With r2SCAN meta-GGA, we obtain for Mg2Ge2SbP3 [C2] a magnetic moment of 0.00 μ_B/atom.